Computed values

formula & space group & functional & result \\
\hline
CdGaAlSiAs4 & I-4 & r²SCANh & unit cell volume (Z = 2) 371.8 Å³ \\
Sn$_{2}$PbSi$_{5}$ & Cmm2 & MACE-MPA-0 (machine-learned potential) & unit-cell volume 417.0 Å³; number of formula units Z 2 \\
Fe$_{3}$Co$_{2}$ & I4/mmm & r²SCAN & unit cell volume 115.1 Å³; number of atoms in the cell 10; volume per atom 11.51 Å³ \\
CaAgAl$_{4}$Ge$_{2}$ & R-3m & HSE & cell volume V (hexagonal axes, 24 atoms) 492.1 Å³; volume per atom 20.50 Å³ \\
zinc-blende hafnium nitride & - & GGA-PBEsol & volume of the conventional unit cell 114.8 Å³; number of formula units Z 4; volume per atom 14.35 Å³ \\
MgRhCuGa & Pmmm & r²SCAN & cell volume V 55.60 Å³; number of formula units Z 1 \\
Sr$_{2}$NbO$_{4}$ & I4/mmm & r²SCAN & volume of the conventional unit cell 204.3 Å³; number of atoms in the cell 14; volume per atom 14.60 Å³ \\
RbPb$_{2}$Nb$_{3}$O$_{10}$ & P4/mmm & r²SCAN & unit cell volume 238.1 Å³; number of atoms in the cell 16 \\
Ga$_{8}$P$_{5}$As$_{2}$Sb & R3m & PW91 & conventional cell volume (hexagonal axes) 1106 Å³; number of formula units Z 3; volume per atom 23.05 Å³ \\
Tl$_{3}$OCl & P6$_{3}$/mmc & HSE & cell volume V (10 atoms) 273.1 Å³ \\
halite (sodium chloride) & - & SevenNet-0 (machine-learned potential) & unit cell volume (Z = 4) 184.0 Å³; volume per atom 23.00 Å³ \\
In$_{3}$Ga$_{3}$NAs$_{5}$ & Pmm2 & GGA-PBEsol & unit-cell volume (Z = 1) 275.6 Å³ \\
cadmium tellurite (CdTeO$_{3}$) & Pnma & r²SCAN & unit cell volume 286.6 Å³; number of atoms in the cell 20 \\
CuAu$_{6}$Zn$_{5}$ & Cmmm & r²SCAN & volume of the conventional unit cell (24 atoms) 369.8 Å³ \\
TaMo & Cmmm & GGA-PBEsol & cell volume 65.46 Å³; number of atoms in the cell 4 \\
CoPtPdNi & Pmmm & GGA-PBE & unit cell volume (4 atoms) 53.59 Å³ \\